AlSF (space group Amm2) by HSE06+BSE => binding energy of the first direct exciton 0.732 eV, lowest dipole-allowed exciton energy 3.552 eV, real part of the complex refractive index at 589 nm with excitonic effects 2.055
C8H10N2O6 (space group P1, #1), at 4.5 GPa by G0W0+BSE => binding energy of the first direct exciton 1.492 eV, lowest dipole-allowed exciton energy 4.377 eV, real part of the complex refractive index at 589 nm with excitonic effects 1.712
epsilon-MoO3, under biaxial strain of +4.5% in the (001) plane, other dimensions fixed by HSE06+BSE => binding energy of the first direct exciton 1.816 eV, lowest dipole-allowed exciton energy 3.594 eV, real part of the complex refractive index at 589 nm with excitonic effects 2.321 [lab value: unstrained MoO3 (Pnma): refractive index = 2.3]
PCl3 (space group P6_3, #173), at 1.5 GPa by HSE06+BSE => binding energy of the first direct exciton 1.392 eV, lowest dipole-allowed exciton energy 3.670 eV, real part of the complex refractive index at 589 nm with excitonic effects 1.993
Cl (space group P2_1/c, #14) by G0W0+BSE => binding energy of the first direct exciton 2.063 eV, lowest dipole-allowed exciton energy 4.588 eV, real part of the complex refractive index at 589 nm with excitonic effects 1.917
CF4 (space group Cmc2_1, #36), at 1 GPa by HSE06+BSE => binding energy of the first direct exciton 3.501 eV, lowest dipole-allowed exciton energy 9.475 eV, real part of the complex refractive index at 589 nm with excitonic effects 1.362
Mg2HfTiO6 (space group R3, #146), +1.5% strain along [0001], no Poisson relaxation by HSE06+BSE => binding energy of the first direct exciton 1.204 eV, lowest dipole-allowed exciton energy 4.384 eV, real part of the complex refractive index at 589 nm with excitonic effects 2.182
CsNaLiTaS4 (space group I-4, #82) by HSE06+BSE => binding energy of the first direct exciton 1.264 eV, lowest dipole-allowed exciton energy 2.715 eV
BClBrI (space group P21/m), +1% biaxial strain in the (010) plane, other dimensions held by G0W0+BSE => binding energy of the first direct exciton 2.654 eV, lowest dipole-allowed exciton energy 5.129 eV, real part of the complex refractive index at 589 nm with excitonic effects 1.692
M'-type LuTaO4, biaxial ε∥ = -1.5%, (010) plane by HSE06+BSE (remark: doubtful) => binding energy of the first direct exciton 1.078 eV, lowest dipole-allowed exciton energy 5.245 eV, lowest photon energy hν with α ≥ 10 μm⁻¹ 5.298 eV, reflectance (589 nm) 14.16 %, index of refraction n for 589 nm light 2.207
Ba2SrP2O8 (space group R-3m) by G0W0+BSE => binding energy of the first direct exciton 0.841 eV, real part of the complex refractive index at 589 nm with excitonic effects 1.792
C10F8N2 (space group P2_1/c, #14) by G0W0+BSE => binding energy of the first direct exciton 1.698 eV, lowest dipole-allowed exciton energy 4.053 eV, real part of the complex refractive index at 589 nm with excitonic effects 1.620
CdB2O4 (space group I4/m, #87), at the lattice parameters of MgB2O4 by HSE06+BSE => binding energy of the first direct exciton 0.616 eV, lowest dipole-allowed exciton energy 4.958 eV, real part of the complex refractive index at 589 nm with excitonic effects 1.862
r-BN, +1.5% shear deformation between [1-100] and [11-20] by HSE06+BSE => binding energy of the first direct exciton 0.854 eV, lowest dipole-allowed exciton energy 5.167 eV, real part of the complex refractive index at 589 nm with excitonic effects 2.200 [lab value: unstrained BN (cubic, F-43m): refractive index = 2.11 (at 500 nm, 298 K); unstrained BN (hexagonal, P63/mmc): exciton binding energy = 130 meV]
CaB2F8 (space group P-3m1, #164) by HSE06+BSE => binding energy of the first direct exciton 1.841 eV, lowest dipole-allowed exciton energy 8.957 eV, real part of the complex refractive index at 589 nm with excitonic effects 1.429 [lab value: CaB2F8 (Pbca): refractive index = 1.36 (single crystal, at 589 nm, middle principal value)]
KClF6 (space group R-3m, #166), biaxial ε∥ = -0.8%, (11-20) plane by HSE06+BSE => binding energy of the first direct exciton 2.733 eV, lowest dipole-allowed exciton energy 2.547 eV